DFT results

Formula & Symmetry & Case & Theory & Remark & Result & lab value \\
\hline
Li4ZnAl3 & P-4m2 & - & r2SCAN meta-GGA & - & hyperbolic window width 0.00 eV; interband ε2 averaged over 800–2500 nm 15 & - \\
SnGe4C & I-4m2 & - & PET-OMAD-S (machine-learned potential) & doubtful: the cell is unstable against strain in DFT & elastic stiffness constant C44 34.98 GPa; ν_VRH 0.324; empirically predicted hardness HV 4.727 GPa; longitudinal wave speed cL in a polycrystal 4.579 km s⁻¹; transverse elastic wave velocity in the polycrystal 2.335 km s⁻¹; ΘD (elastic) 285.5 K & - \\
DyNiAl4 & Cmcm & - & r2SCAN meta-GGA & - & ωp 4.41 eV; vF,rms 6.16 ×10⁵ m/s; bulk resistivity × electron mean free path 16.7 ×10⁻¹⁶ Ω m²; smallest principal plasma frequency 2.96 eV; largest principal plasma frequency 5.18 eV; product of bulk resistivity and mean free path (ρ0λ) along the optimal axis 12.3 ×10⁻¹⁶ Ω m² & - \\
Fr2RuO2F4 & C2/m & - & r2SCAN meta-GGA & - & hole effective mass along the a axis 20 m_e; effective mass of holes in the b direction 25 m_e & - \\
Mg8AuAl2 & Immm & neutral hydrogen interstitial defect (H_{i}), 44-atom supercell & r2SCAN+SOC & - & N(E) within ~0.4 eV of EF 0.310 states/eV per atom & - \\
Hf8Rh2AgAu & I4/mmm & ε_biax = -3% in the (110) plane & PET-MAD-S 1.6 (machine-learned potential) & without LO-TO splitting & highest optical phonon frequency at Γ 175 cm⁻¹ & - \\
Co3SiGe2 & P-3m1 & - & MS2 & doubtful: it includes the strain energy of another functional's geometry & ΔH_mix relative to CoSi (Pm-3m) and CoGe (Pm-3m) 21.19 meV per atom & - \\
CaY3Pt4 & Pm & - & r2SCAN meta-GGA & - & reflectance at a wavelength of 450 nm 48 %; reflectance at a wavelength of 550 nm 44 %; reflectance at a wavelength of 633 nm 48 %; reflectance at a wavelength of 650 nm 48 % & - \\
CaScO(AsO4) & C2/c & electrons & HSE06 with spin–orbit coupling & - & Seebeck coefficient S at T = 600 K and doping concentration 1e+18 cm⁻³ -492 μV K⁻¹; Seebeck coefficient S at T = 600 K and doping concentration 1e+19 cm⁻³ -297 μV K⁻¹; Seebeck coefficient S at T = 600 K and doping concentration 1e+20 cm⁻³ -124 μV K⁻¹ & - \\
Tl2BaPuBr8 & P2/m & - & r2SCAN+rVV10 & - & E_f -1.57 eV atom⁻¹ & - \\
TiS & P-6m2 & sheared by +2.25% between the [1-100] and [0001] axes & PBEsol+DMFT & - & largest screened d-shell local moment in the paramagnetic phase 0.051 μ_B; largest instantaneous d-shell magnetic moment 1.580 μ_B; mass enhancement m*/m 1.194 & - \\
Ag2SiS3 & Cmc21 & electrons in the conduction band & HSE06 with spin–orbit coupling & - & Seebeck coefficient S at T = 900 K and doping concentration 1e+18 cm⁻³ -467 μV K⁻¹; Seebeck coefficient S at T = 900 K and doping concentration 1e+19 cm⁻³ -273 μV K⁻¹; Seebeck coefficient S at T = 900 K and doping concentration 1e+20 cm⁻³ -112 μV K⁻¹ & - \\
La2ScIn3 & P4/mmm & - & r2SCAN meta-GGA & - & orbital-resolved DOS at EF for La 5d (eV⁻¹ per La atom) 0.74; orbital-resolved DOS at EF for La 4f (eV⁻¹ per La atom) 0.10; orbital-resolved DOS at EF for Sc 3d (eV⁻¹ per Sc atom) 0.83; orbital-resolved DOS at EF for In 5s (eV⁻¹ per In atom) 0.049; orbital-resolved DOS at EF for In 5p (eV⁻¹ per In atom) 0.25 & - \\
LaTi4(PO4)6 & P1 & - & HSE06 hybrid DFT & - & calculated minimum direct band gap 1.41 eV & - \\
CaLa2YRh & P4/mmm & - & r2SCAN meta-GGA & - & G 15.8 GPa; modulus of elasticity 42.1 GPa; Poisson ratio 0.34; theoretical density 4.72 g/cm^3; inverse volume compressibility 42.8 GPa; AU 0.14 & - \\
Ti2SiN (10-10) surface & P63/mmc & - & PET-MAD & - & E_ads(H2, molecular) (MLIP energies and geometries) -0.30 eV & - \\
ordered W0.5Mo0.5S2 & Cm & - & HSE12s & - & calculated lowest direct band-gap energy E_dir 2.020 eV & W0.5Mo0.5S2 (alloy, P63/mmc): smallest direct gap 1.86 eV (300 K, A exciton transition energy, exciton binding not added) \\
GaAl$_4$Sb$_5$ & Imm2, No. 44 & thulium on the gallium site, in the growth limit that most favours this defect & r2SCAN+rVV10 with HSE06 band edges & - & formation energy with the Fermi level at midgap 1.95 eV & - \\
Sc2Pt3Al5 & Cmc21 & - & r2SCAN meta-GGA & metallic, and in good metals electrons carry most of the heat & bulk-to-shear modulus ratio 2.85; P-wave velocity VP 4.94 km s⁻¹; transverse sound velocity 2.42 km s⁻¹; average sound velocity 2.71 km s⁻¹; θ_Debye 315 K; lower limit of lattice thermal conductivity 0.83 W/mK & - \\
Li6S2Se & I4/mmm & - & DFT (PBEsol) & - & wavenumber of the lowest-lying optical phonon at the Brillouin zone centre (negative if imaginary) 117.3 cm⁻¹ & - \\
Fe2TiAl & P4/mmm & - & r2SCAN with spin–orbit coupling & - & net spin magnetization 0.60 T & Fe2TiAl (phase not stated): saturation moment per atom 0.0275 μB (4.2 K) \\
Na3CeV2Se6 & C2/m & - & r2SCAN meta-GGA & - & ρλ along the worst axis 386 ×10⁻¹⁶ Ω m²; transport spin polarization 100 % & - \\
Ti3AgN & Pm-3m & - & r2SCAN meta-GGA & - & main component Vzz of the EFG tensor at N 0.02 ×10²¹ V/m² & - \\
GeSe & Cmcm & - & HSE06 with spin-orbit coupling & - & decrease in the HSE06 bandgap on including SOC 0.00 eV & - \\